* trigonal CaZn$_{7}$O$_{8}$(11-20) [P3m1, #156], O termination above Zn$_{4}$O$_{2}$, from the bulk band edges: DFT-r2SCAN VBM depth below vacuum 6.41 eV
* PbAs2O6 [P-31m], (0001) surface: DFT-r2SCAN VBM depth below vacuum 5.63 eV
* monoclinic SnRuTe(010) [P2$_{1}$/c, #14], Sn termination above Te, from the bulk band edges: DFT-HSE06 VBM depth below vacuum 5.25 eV
* CaIrO3-type MgGeO$_{3}$(130): r²SCAN+rVV10 VBM depth below vacuum 5.50 eV
* monoclinic SrCa$_{5}$O$_{6}$(131) [C2/m, #12], SrCa$_{5}$O$_{6}$ termination above SrCa$_{5}$O$_{6}$, from the bulk band edges: DFT-HSE06 VBM depth below vacuum 4.87 eV
* palmierite-type Ba$_{3}$Nb$_{2}$O$_{8}$(10-11): DFT-r2SCAN VBM depth below vacuum 4.73 eV
* Ca5Al6O14 [Cmc21], (110) surface: DFT-r2SCAN VBM depth below vacuum 5.82 eV
* Sr2ZnGe2OS6 [P-421m], (100) surface, ending in S over Sr, from the bulk band edges: DFT-HSE06 VBM depth below vacuum 7.53 eV
* rhombohedral CdAlAsSe(11-20) [R3m, #160], CdAlAsSe termination above CdAlAsSe, from the bulk band edges: DFT-HSE06 VBM depth below vacuum 5.93 eV
* trigonal BaZn$_{2}$F$_{6}$(11-20) [P-31m, #162], 2 F termination above F, from the bulk band edges: DFT-r2SCAN VBM depth below vacuum 7.79 eV
* trigonal Ba$_{2}$SrS$_{3}$(10-10) [P-3m1, #164], 15.2 Å film: SCAN VBM depth below vacuum 3.83 eV
* Zn2SeS [P3m1], (11-20) surface, ending in Zn2SeS over Zn2SeS, from the bulk band edges: DFT-HSE06 VBM depth below vacuum 6.29 eV
* tetragonal Li$_{4}$UO$_{5}$(110) [I4/m, #87], 4.7 Å film: sX-LDA VBM depth below vacuum 6.51 eV
* Y6MnGe2S14 [P3], (10-10) surface, ending in S over S and Y, from the bulk band edges: DFT-HSE06 VBM depth below vacuum 6.18 eV
* Cs2B12H12 [Fm-3], (331) surface, ending in H over half a plane of H, BH (out of B2H), H (out of BH), B (out of BH), B (out of B2H), B, CsH, half a plane of H, B, B, H and B, from the bulk band edges: DFT-r2SCAN VBM depth below vacuum 7.31 eV
* cubic Ba$_{6}$ZrS$_{8}$(100) [Fm-3m, #225], Ba$_{2}$ZrS$_{4}$ termination above S, from the bulk band edges: DFT-HSE06 VBM depth below vacuum 5.32 eV
* trigonal BaCaAg$_{2}$As$_{2}$(10-11) [P-3m1, #164], a half-occupied layer of Ca termination above Ag, from the bulk band edges: DFT-HSE06 VBM depth below vacuum 2.60 eV
* Y2CrS4 [Pca21], (010) surface, ending in S (out of YCrS3) over YCrS2 (out of YCrS3) and Y, from the bulk band edges: DFT-r2SCAN VBM depth below vacuum 4.81 eV
* orthorhombic Hg(OH)F(100) [P2$_{1}$2$_{1}$2$_{1}$, #19], a half-occupied layer of Hg termination above H, from the bulk band edges: DFT-r2SCAN VBM depth below vacuum 6.70 eV
* gamma-Mg$_{2}$GeO$_{4}$(100): DFT-r2SCAN VBM depth below vacuum 7.69 eV
* Hg3CdTe4 [P-43m], (100) surface: r²SCAN+rVV10 VBM depth below vacuum 5.36 eV
* triclinic Cu$_{4}$Ga$_{3}$AlSe$_{8}$(001) [P1, #1], Se termination above Ga, Se, Ga, Se, Cu, Se, Cu, Se and Ga, from the bulk band edges: DFT-r2SCAN VBM depth below vacuum 5.14 eV
* Li2BeSiO4 [Pc], (011) surface, ending in half a plane of Li over O, from the bulk band edges: DFT-HSE06 VBM depth below vacuum 8.48 eV
* triclinic C$_{16}$H$_{20}$Cl$_{2}$FeMnN$_{6}$O$_{2}$(10-1) [P-1, #2], 3 H termination above H, from the bulk band edges: DFT-HSE06 VBM depth below vacuum 5.47 eV